DFT results

- orthorhombic Ni4ScSi [Cmmm, no. 65]: DFT (r2SCAN) dimensionless electron–phonon coupling (EPC) strength λ 0.30, percentage of the electron-phonon coupling constant λ from the three lowest branches 24 %, SC transition temperature (Tc) 0.00 K, T_c (anisotropic) 0.00 K, phonon-enhanced Sommerfeld coefficient 11 mJ/(K² mol of formula units), total density of states at E_F (spin up + spin down) 0.60 per eV per atom
- orthorhombic GaTeCl [Pnnm, no. 58], substitutional magnesium on the gallium site: r2SCAN+rVV10 with HSE06 band edges (remark: further charges may be stable) acceptor ionization energy (0/-) 0.94 eV, (0/-) CTL below the CBM 2.09 eV
- monoclinic C5H11KO8S [P2_1, no. 4]: DFT (r2SCAN) Kurtz–Perry effective second-harmonic generation coefficient d_KP 0.25 pm/V, max. d_SHG (all polarizations parallel) 0.43 pm/V, Miller δ 0.070 pm/V
- rhombohedral TmNa3Cl6 [R-3, no. 148]: r2SCAN+rVV10 E(VB) − E(VB−1) 0.00 eV
- tetragonal Ir2ScSi2 [I4/mmm, no. 139]: DFT (r2SCAN) formation enthalpy -1.06 eV/atom
- CuSe2Cl [P21/c]: r2SCAN + spin-orbit coupling (remark: The undoped crystal's own electrons and holes change the coefficient by 10 μV/K or more up to 10¹⁸ per cm³ at 600 K and up to 10¹⁹ at 900 K, and the second set's often at heavier doping and lower temperature too. Those values, of which some even have their sign reversed, hang on the gap, and on giving electrons and holes the same relaxation time. r2SCAN usually makes a gap too narrow) conductivity-to-relaxation-time ratio (undoped, most conductive direction, 600 K) 0.012 ×10¹⁸ per Ω m s, conductivity-to-relaxation-time ratio (undoped, most conductive direction, 900 K) 0.20 ×10¹⁸ per Ω m s, undoped σ/τ along the second-best conducting axis at 600 K 0.0083 ×10¹⁸ per Ω m s, undoped σ/τ along the second-best conducting axis at 900 K 0.13 ×10¹⁸ per Ω m s, intrinsic conductivity per relaxation time σ/τ at 600 K along the least conductive axis 0.0059 ×10¹⁸ per Ω m s, intrinsic conductivity per relaxation time σ/τ at 900 K along the least conductive axis 0.095 ×10¹⁸ per Ω m s
- monoclinic YNaSiS4 [P2_1/m, no. 11]: DFT (r2SCAN) formation enthalpy -1.55 eV/atom
- RaBaSiO4 [Pnma]: DFT (r2SCAN) decomposition energy for loss of solid SiO2 2.89 eV per formula unit of SiO₂
- SrIrAl4 [Pmma]: DFT (r2SCAN) mean imaginary part of the interband dielectric function from 800 to 2500 nm 12
- tetragonal AuCu3Sr2Ge4 [P-4m2, no. 115]: DFT (r2SCAN) interband imaginary permittivity ε″ at 3 eV 9.8, interband imaginary permittivity ε″ at 5 eV 6.9
- Ag2GaAlSe4 [I-4]: r2SCAN+rVV10 in-plane (ab) electron effective mass 0.15 mₑ, electron effective mass along c 0.14 mₑ
- tetragonal Pt2UGe2 [P4/nmm, no. 129]: DFT (r2SCAN) ρλ product along the least favorable axis 35.5 ×10⁻¹⁶ Ω m²